Within r2SCAN+rVV10, cubic ZnTe (110) on a tetragonal CuAlTe2 (110) substrate, lattice match 2 (remark: this method missed its lab check) is found to have a VBO (ZnTe relative to CuAlTe2) of -0.32 eV and a CBO (ZnTe relative to CuAlTe2) of -0.30 eV.
Na3Sc3SnO8 (space group R-3m) was studied in DFT-HSE06, where its theoretical direct band gap equals 5.15 eV, its theoretical band-gap energy (incl. SOC) equals 5.04 eV and its theoretical smallest direct gap including spin–orbit coupling (SOC) equals 5.14 eV.
HfAuNiZn (space group F-43m) was studied in DFT-HSE06, where its lowest ω_opt(Γ) (< 0 if imaginary) equals 68.37 cm⁻¹.
Within SevenNet-l3i5 (machine-learned potential), Sc4SiO8 (space group C2/m) is found to have an isotropic shear modulus μ (Hill approximation) of 48.65 GPa, a Young's modulus (Voigt–Reuss–Hill average) of 129.8 GPa, a Hill-averaged Poisson ratio of 0.334, a polycrystalline longitudinal sound velocity of 7.282 km s⁻¹, a vt (polycrystal) of 3.638 km s⁻¹ and a θD from the mean sound velocity of 535.7 K.
Within DFT-r2SCAN, AlSiP3 (space group Pnma) is found to have a CBM effective mass of 0.31 mₑ.
α-LiUO2(AsO4) was studied in DFT-r2SCAN, where its number of 4p electrons per arsenic atom in filled states equals 1.1, its occupied As 4p band centre relative to the VBM equals -4.50 eV, its number of 2p electrons per oxygen atom in filled states equals 4.7 and its occupied O 2p band centre relative to the VBM equals -2.13 eV.
orthorhombic Bi2Se3 was studied in r2SCAN+rVV10, where its avg. Bader charge (Bi) equals 1.13 e and its avg. Bader charge (Se) equals -0.75 e.
Se on the Si site in SiSe2 (space group I4/mcm) (growth conditions most conducive to defect formation) was studied in r2SCAN+rVV10 with HSE06 band edges (remark: further charges may be stable), where its defect formation enthalpy with the Fermi energy at midgap equals 1.65 eV.
Within r2SCAN+rVV10, InCrSe3 (space group Pnma) is found to have a square root of the per-axis mean-square displacement (MSD) of In at 298 K of 0.129 angstrom, a square root of the per-axis mean-square displacement (MSD) of Cr at 298 K of 0.101 angstrom and a square root of the per-axis mean-square displacement (MSD) of Se at 298 K of 0.114 angstrom.
Within r2SCAN+rVV10, amorphous As28Se72 (remark: a learned potential made the glass; its conductivities tend to be high) is found to have an amorphous limit of thermal conductivity (Cahill–Pohl) at 300 K of 0.24 W/(m·K), a Cahill-Pohl minimum thermal conductivity at high temperature of 0.25 W/(m·K), a longitudinal sound speed cL of 2.09 km s⁻¹ and a shear wave velocity of 1.10 km s⁻¹.
Electron carriers in PbTiO4 (space group I41md) was studied in r2SCAN+SOC, where its thermopower S with 1e+18 carriers/cm³ at 600 K equals -576 uV/K, its thermopower S with 1e+19 carriers/cm³ at 600 K equals -380 uV/K, its thermopower S with 1e+20 carriers/cm³ at 600 K equals -195 uV/K and its thermopower S with 1e+21 carriers/cm³ at 600 K equals -72 uV/K.
Within DFT-r2SCAN, AgPd5Se8 (space group F-43m) is found to have a bare conduction-electron plasma energy Ep of 2.48 eV, a lowest plasmon excitation energy of 18.31 eV, a solar absorptance at zero transmittance of 45 %, a visible light transmittance of a 10 nm film of 27 % and an average interband contribution to Im(ε) in the 800–2500 nm range of 28.
Within DFT-r2SCAN, SrAu4In2Al (space group R-3m) is found to have an imaginary part of the dielectric constant due to interband transitions at 3 eV of 8.1 and an imaginary part of the dielectric constant due to interband transitions at 5 eV of 3.3.
O replacing N (next to 4 Hf and 2 Zr) in HfZr3TiN5 (space group I4mm) (on 1 of 25 sublattice sites) was studied in SevenNet-0 (machine-learned potential), where its substitutional energy equals -1.3 eV.
Within DFT-r2SCAN, ZrBe (space group Cmcm) is found to have an elastic stiffness C44 of 86.9 GPa, an elastic stiffness C55 of 102 GPa and an elastic stiffness C66 of 39.5 GPa.
Within DFT-r2SCAN, KRh(SeO4)2 (space group R-3) is found to have a convex hull distance ΔE_hull of 10 meV atom⁻¹, a cohesive energy Ec of 3.80 eV atom⁻¹ and a theoretical density of 4.13 g/cc.